r2SCAN+rVV10 run on C₁₀H₁₃Cl₂NO₄ [P1̄] finished: E_above_hull = 259 meV per atom, atomisation energy per atom = 4.58 eV/atom, density ρ = 1.62 g cm⁻³
r2SCAN meta-GGA run on Na3AlV2O8 [P-3m1] finished: E_above_hull = 15 meV per atom, atomisation energy per atom = 5.37 eV/atom, density ρ = 3.21 g cm⁻³
r2SCAN meta-GGA run on Ba₄B₈TeO₁₉ [Cc] finished: E_above_hull = 0.0 meV per atom, atomisation energy per atom = 6.27 eV/atom, density ρ = 4.84 g cm⁻³, formation enthalpy with spin-orbit coupling = -2.710 eV/atom
r2SCAN+U+rVV10 run on Cd₃VCl₈ [R3̄m] finished: E_above_hull = 5 meV per atom, density ρ = 3.87 g cm⁻³
r2SCAN+U run on Rb2U3PuO12 [R-3m] finished: E_above_hull = 72 meV per atom, density ρ = 6.17 g cm⁻³
r2SCAN meta-GGA run on Ba₄InSbO₈ [Cmmm] finished: E_above_hull = 0.0 meV per atom, atomisation energy per atom = 5.12 eV/atom, density ρ = 6.54 g cm⁻³, formation enthalpy with spin-orbit coupling = -2.561 eV/atom
r2SCAN+U run on Li2Mg3MnO6 [C2/m] finished: E_above_hull = 45 meV per atom, density ρ = 3.77 g cm⁻³
r2SCAN meta-GGA run on SrEuMgWO₆ [F4̄3m] finished: E_above_hull = 16 meV per atom, atomisation energy per atom = 6.07 eV/atom, density ρ = 7.34 g cm⁻³, formation enthalpy with spin-orbit coupling = -2.991 eV/atom
r2SCAN+rVV10 run on Cs2NbSCl5 [I4mm] finished: E_above_hull = 0.0 meV per atom, atomisation energy per atom = 3.93 eV/atom, density ρ = 3.53 g cm⁻³
r2SCAN meta-GGA run on Ba₃RhO₆ [C2/m] finished: E_above_hull = 43 meV per atom, atomisation energy per atom = 4.96 eV/atom, density ρ = 6.08 g cm⁻³
r2SCAN+rVV10 run on C₁₂H₈Br₂N₄Ni [Fdd2] finished: E_above_hull = 276 meV per atom, atomisation energy per atom = 5.12 eV/atom, density ρ = 2.16 g cm⁻³
r2SCAN meta-GGA run on ScMo2O7F [P2/c] finished: E_above_hull = 0.0 meV per atom, atomisation energy per atom = 5.93 eV/atom, density ρ = 4.25 g cm⁻³
r2SCAN+U+rVV10 run on KLiCoCl₄ [P2₁/m] finished: E_above_hull = 67 meV per atom, density ρ = 2.41 g cm⁻³
r2SCAN meta-GGA run on In₂Ti₂O₇ [C2/m] finished: E_above_hull = 33 meV per atom, atomisation energy per atom = 5.72 eV/atom, density ρ = 4.82 g cm⁻³
r2SCAN+U run on CoInGa₂O₆ [C2/c] finished: E_above_hull = 75 meV per atom, density ρ = 5.89 g cm⁻³
r2SCAN+rVV10 run on KTbSnCl₆ [P3̄1c] (remark: 4f levels left out) finished: E_above_hull = 49 meV per atom, density ρ = 3.11 g cm⁻³, formation enthalpy with spin-orbit coupling = -2.102 eV/atom
r2SCAN+rVV10 run on CsKCuBr₄ [P2₁/m] finished: E_above_hull = 30 meV per atom, atomisation energy per atom = 3.01 eV/atom, density ρ = 3.98 g cm⁻³
r2SCAN+U run on NiPuF₆ [R3̄] finished: E_above_hull = 56 meV per atom, density ρ = 5.94 g cm⁻³, formation enthalpy with spin-orbit coupling = -3.277 eV/atom
r2SCAN+U run on Sr4LaMn5O15 [C2/m] finished: E_above_hull = 13 meV per atom, density ρ = 5.96 g cm⁻³
r2SCAN meta-GGA run on CaSn(PO₄)₂ [C2/c] finished: E_above_hull = 1 meV per atom, atomisation energy per atom = 5.46 eV/atom, density ρ = 3.85 g cm⁻³, formation enthalpy with spin-orbit coupling = -2.550 eV/atom
r2SCAN meta-GGA run on BaTa2O3(PO4)2 [R-3m] finished: E_above_hull = 0.0 meV per atom, atomisation energy per atom = 6.45 eV/atom, density ρ = 5.20 g cm⁻³, formation enthalpy with spin-orbit coupling = -2.946 eV/atom
r2SCAN+rVV10 run on ScHBr₂ [P6₃/mmc] finished: E_above_hull = 0.0 meV per atom, atomisation energy per atom = 3.91 eV/atom, density ρ = 4.43 g cm⁻³
r2SCAN+U run on 2H-AgFeO2 [P63/mmc] finished: E_above_hull = 0.0 meV per atom, density ρ = 6.51 g cm⁻³ [experiment: AgFeO2 (delafossite, R-3m): density = 6.39 g/cm³ (single crystal, Berman balance in toluene)]
r2SCAN meta-GGA run on Bi2W3O10(TeO3)2 [C2/c] finished: E_above_hull = 0.0 meV per atom, atomisation energy per atom = 5.23 eV/atom, density ρ = 7.68 g cm⁻³, formation enthalpy with spin-orbit coupling = -1.758 eV/atom